Computed values

r2SCAN meta-GGA gives BCoNZr (P4/nmm) an abs(CQ) for Co of 52.5 MHz, a highest nuclear quadrupole resonance frequency of cobalt of 11.2 MHz, a Vzz(B) of -0.41 ×10²¹ V/m², a B-site field-gradient asymmetry parameter of 0.00, an abs(CQ) for B of 0.404 MHz and a highest nuclear quadrupole resonance frequency of boron of 0.202 MHz.
r2SCAN meta-GGA predicts that CSc2SnZr (P4/mmm) has an abs(CQ) for Zr of 116 MHz, a highest nuclear quadrupole resonance frequency of zirconium of 34.7 MHz, a Vzz(Sn) of 0.28 ×10²¹ V/m², a Sn-site field-gradient asymmetry parameter of 0.00, a Vzz(C) of -0.59 ×10²¹ V/m² and a C-site field-gradient asymmetry parameter of 0.00.
r2SCAN meta-GGA gives Sr2Au3ZnSn4 (P-4m2) an abs(CQ) for Zn of 9.67 MHz and a highest nuclear quadrupole resonance frequency of zinc of 2.90 MHz.
r2SCAN+rVV10 predicts that CsThS2F (P21/m) has an abs(CQ) for Th of 1547 MHz, a highest nuclear quadrupole resonance frequency of thorium of 454 MHz, a Vzz(F) of 1.12 ×10²¹ V/m² and a F-site field-gradient asymmetry parameter of 0.02.
r2SCAN meta-GGA predicts that CaCs3O8V2 (C2/m) has an abs(CQ) for V of 1.03 MHz and a highest nuclear quadrupole resonance frequency of vanadium of 0.216 MHz.
r2SCAN meta-GGA predicts that EuRu2Si2 (I4/mmm) has an abs(CQ) for Ru of 88.5 MHz, a highest nuclear quadrupole resonance frequency of ruthenium of 26.5 MHz, a Vzz(Si) of 3.24 ×10²¹ V/m² and a Si-site field-gradient asymmetry parameter of 0.00.
r2SCAN meta-GGA gives CuPd3Ti (Cmcm) an abs(CQ) for Cu of 22.1 MHz and a highest nuclear quadrupole resonance frequency of copper of 11.1 MHz.
r2SCAN meta-GGA gives Ta2MnRh (P4/mmm) an abs(CQ) for Mn of 14.1 MHz, a highest nuclear quadrupole resonance frequency of manganese of 4.24 MHz, a Vzz(Rh) of 0.78 ×10²¹ V/m² and a Rh-site field-gradient asymmetry parameter of 0.00.
r2SCAN meta-GGA predicts that HfRuSc4 (P4/mmm) has an abs(CQ) for Ru of 60.1 MHz and a highest nuclear quadrupole resonance frequency of ruthenium of 18.0 MHz.
r2SCAN meta-GGA predicts that ullmannite-type PdSbTe has an abs(CQ) for Sb of 280 MHz, a highest nuclear quadrupole resonance frequency of antimony of 83.9 MHz, a Vzz(Te) of 7.64 ×10²¹ V/m² and a Te-site field-gradient asymmetry parameter of 0.00.
r2SCAN meta-GGA gives NNbTiZr2 (P4/mmm) an abs(CQ) for Ti of 62.2 MHz, a highest nuclear quadrupole resonance frequency of titanium of 13.3 MHz, a Vzz(Nb) of 3.07 ×10²¹ V/m², a Nb-site field-gradient asymmetry parameter of 0.00, an abs(CQ) for Nb of 23.7 MHz and a highest nuclear quadrupole resonance frequency of niobium of 3.96 MHz.
r2SCAN+rVV10 gives C16H10I2O2 (C2/c) an abs(CQ) for I of 1934 MHz and a highest nuclear quadrupole resonance frequency of iodine of 579 MHz.
r2SCAN meta-GGA predicts that BaPd(SO4)2 (C2/m) has an abs(CQ) for S of 4.59 MHz and a highest nuclear quadrupole resonance frequency of sulfur of 2.41 MHz.
r2SCAN meta-GGA predicts that BaIn5Ni2 (Immm) has an abs(CQ) for Ni of 1.99 MHz and a highest nuclear quadrupole resonance frequency of nickel of 1.07 MHz.
r2SCAN meta-GGA predicts that manganese aluminum (I41/amd) has an abs(CQ) for Al of 4.74 MHz and a highest nuclear quadrupole resonance frequency of aluminum of 1.42 MHz.
r2SCAN meta-GGA predicts that Pd3BiAs (Immm) has an abs(CQ) for As of 7.44 MHz and a highest nuclear quadrupole resonance frequency of arsenic of 3.89 MHz.